| compound | space group | functional | volume-specific absorption cross-section σ_abs/V of a small sphere in H₂O (400–700 nm) [μm²/μm³] | volume-specific absorption cross-section σ_abs/V of a small sphere in H₂O (700–1350 nm) [μm²/μm³] |
|---|---|---|---|---|
| MgAg4Bi | F-43m | r2SCAN | 14 | 4.9 |
| tetragonal LaScAu4 | P4/mmm, tetragonal | r2SCAN | 20 | 5.8 |
| tetragonal Rh2IrAl3 | P4/mmm, tetragonal | r2SCAN | 17 | 7.1 |
| monoclinic Mg2PdSn2 | C2/m, monoclinic | r2SCAN | 12 | 5.1 |
| cubic ZrTaZn4 | F-43m, cubic | r2SCAN | 16 | 4.7 |
| orthorhombic Sr2Pt2Ge | Fdd2, orthorhombic | r2SCAN | 24 | 5.4 |
| Hf4AuGeN2 | P-6m2 | r2SCAN | 17 | 4.1 |
| monoclinic La4NBrCl4 | C2/m, monoclinic | r2SCAN+rVV10 | 25 | 7.7 |
| rhombohedral SrPd4In2Ga | R-3m, rhombohedral | r2SCAN | 32 | 3.8 |
| CoNiAs4 | P2/m | r2SCAN | 8.3 | 3.3 |
| orthorhombic LiIr3 | Imm2, orthorhombic | r2SCAN | 8.1 | 3.1 |
| hexagonal Y3Mg3Pd2Zn | P-62m, hexagonal | r2SCAN | 22 | 5.3 |
| tetragonal Ca2Rh2Sn | P4/mbm, tetragonal | r2SCAN | 15 | 7.1 |
| tetragonal LiPd2In | I4/mmm, tetragonal | r2SCAN | 27 | 4.0 |
| monoclinic ScHfPd4 | C2/m, monoclinic | r2SCAN | 15 | 8.9 |
| orthorhombic Cr2B3 | Cmcm, orthorhombic | r2SCAN | 15 | 4.6 |
| hexagonal VWCo6 | P-6m2, hexagonal | r2SCAN | 6.1 | 1.9 |
| orthorhombic Y6Mg5In | Cmmm, orthorhombic | r2SCAN | 18 | 5.9 |
| double hexagonal close-packed cerium | P63/mmc, hexagonal | r2SCAN | 6.9 | 2.4 |
| monoclinic PdPtGe2 | P21/m, monoclinic | r2SCAN | 13 | 5.8 |
| YCuAs2 | P4/nmm | r2SCAN | 16 | 6.1 |
| cubic Cr3P | Pm-3n, cubic | r2SCAN | 7.7 | 3.8 |
| tetragonal ScTaRh2 | P4/mmm, tetragonal | r2SCAN | 16 | 5.2 |
| NiCu5Ge2 | Pbam | r2SCAN | 24 | 3.2 |